{"formula": "1T-stannic selenide", "xc": "revPBE+D3(BJ)", "unit cell volume (3 atoms) [Å³]": 74.12}
{"formula": "BeP2", "sg": "P21/c", "xc": "r2SCAN meta-GGA", "unit cell volume [Å³]": 390.4, "number of atoms in the cell": 24}
{"formula": "Pd3Te2", "sg": "Cmcm", "xc": "r2SCAN meta-GGA", "volume of the conventional unit cell (Z = 4) [Å³]": 396.6}
{"formula": "InTi3O", "sg": "Pm-3m", "xc": "HSE06 hybrid DFT", "conventional cell volume [Å³]": 74.00, "number of atoms in the cell": 5}
{"formula": "lacunar spinel V4GaSe8", "sg": "F-43m", "xc": "PBE+D3", "conventional cell volume (Z = 4) [Å³]": 1019}
{"formula": "orthorhombic perovskite bismuth indate", "sg": "Pna21", "xc": "r2SCAN meta-GGA", "cell volume V (Z = 4) [Å³]": 283.0}
{"formula": "Ni3Ta", "sg": "Fm-3m", "xc": "DFT (PBEsol)", "unit cell volume [Å³]": 193.2, "number of formula units Z": 4}
{"formula": "NbSnO4", "sg": "P-4m2", "xc": "DFT (PBEsol)", "unit-cell volume (Z = 1) [Å³]": 64.27, "volume per atom [Å³]": 10.71}
{"formula": "thallium gallium ditelluride", "sg": "P-6m2", "xc": "PBE+D3(BJ)", "volume of the conventional unit cell [Å³]": 264.5, "number of formula units Z": 2}
{"formula": "Bi2Mg2Ca", "sg": "P-3m1", "xc": "DFT (PBE)", "conventional cell volume (5 atoms) [Å³]": 155.0}
{"formula": "vacancy-ordered double perovskite potassium hexabromostannate(IV)", "sg": "Fm-3m", "xc": "DFT (PBEsol)", "unit cell volume (Z = 4) [Å³]": 1164, "volume per atom [Å³]": 32.33}
{"formula": "Ga15PdY16O48", "sg": "P-1", "xc": "r²SCANh", "volume of the conventional unit cell (Z = 1) [Å³]": 876.8}
{"formula": "Pt4Ge2SiB", "sg": "P21", "xc": "DFT (PBEsol)", "volume of the unit cell (Z = 2) [Å³]": 237.6}
{"formula": "Te3SeO8", "sg": "P-1", "xc": "r²SCAN+rVV10", "unit cell volume [Å³]": 349.4, "number of atoms in the cell": 24}
{"formula": "CdZnFr2As2", "sg": "P-6m2", "xc": "HSEsol+SOC", "cell volume [Å³]": 197.0, "number of formula units Z": 1}
{"formula": "hexagonal close-packed elemental thallium", "xc": "optB88-vdW", "unit cell volume (2 atoms) [Å³]": 63.44}